First-principles data

amorphous Hf60Al16Zr16Ta8 oxide by r²SCAN+rVV10 (remark: a learned potential made the glass; this method failed its lab check; its conductivities tend to be low) → Allen-Feldman thermal conductivity at 300 K 0.849 W/(m K), thermal diffusivity at 300 K 0.338 mm²/s